{"formula": "tetragonal Br2 Cl5 Cu2 Rb3", "sg": "I4/mmm", "xc": "r2SCAN+U+rVV10", "magnetic moment [μB/formula unit]": 0.00}
{"formula": "trigonal Cl6 Cr1 Rb1 V1", "sg": "P312", "xc": "r2SCAN meta-GGA", "remark": "another spin order may be lower", "magnetic moment [μB per formula unit]": 6.00}
{"formula": "orthorhombic Co1 Cu1 Ni1 Rh1", "sg": "Pmm2", "xc": "GGA-PBEsol", "remark": "another spin order may be lower", "net magnetic moment [μB/formula unit]": 3.27}
{"formula": "tetragonal O4 Pt1 V1", "sg": "P-42_1m", "xc": "r2SCAN+U", "total magnetic moment [μB/formula unit]": 0.00}
{"formula": "monoclinic Eu2 S4 Si1", "sg": "P2_1", "xc": "GGA-PBE", "total spin moment [μB/formula unit]": 14.0}
{"formula": "cubic Cl6 In1 Li1 Tl2", "sg": "Fm-3m", "xc": "r2SCAN+rVV10", "total spin moment per formula unit [μB]": 0.00}
{"formula": "CdIn2SnO6", "sg": "R3", "xc": "r2SCAN meta-GGA", "total magnetic moment [μB per formula unit]": 0.00}
{"formula": "orthorhombic Bi3 Fe1 O7", "sg": "C222_1", "xc": "rMS-RPBEl", "remark": "not the ground state", "net magnetic moment per f.u. [μ_B]": 2.95}
{"formula": "Nb4SiSb2", "sg": "I4/mcm", "xc": "r2SCAN+rVV10", "total spin moment per formula unit [μB]": 0.00}
{"formula": "orthorhombic Co1 Fe3 Li4 O8", "sg": "Pmma", "xc": "r2SCAN meta-GGA", "magnetic moment [μB/formula unit]": 0.00}
{"formula": "monoclinic P2 Se6 Sr2", "sg": "P2_1/c", "xc": "r2SCAN+rVV10", "magnetic moment [μB per formula unit]": 0.00}
{"formula": "tetragonal As2 Eu1 Ru2", "sg": "I4/mmm", "xc": "r2SCAN meta-GGA", "total spin moment [μB per formula unit]": 6.90}
{"formula": "monoclinic Cr2 Mn1 Na3 Se6", "sg": "C2/m", "xc": "r2SCAN meta-GGA", "net magnetic moment per f.u. [μ_B]": 10.00}
{"formula": "orthorhombic Ag1 Fe1 Mn1 O4", "sg": "Imma", "xc": "GGA-PBEsol", "remark": "not the ground state", "net magnetic moment [μB/formula unit]": 7.07}
{"formula": "RbFeRuCl6", "sg": "C2", "xc": "r2SCAN+U+rVV10", "magnetic moment per formula unit [μB]": 5.00}
{"formula": "monoclinic Er3 S6 Sc1", "sg": "P2_1/m", "xc": "r2SCAN+rVV10", "remark": "4f moments left out", "magnetic moment [μB per formula unit]": 0.00}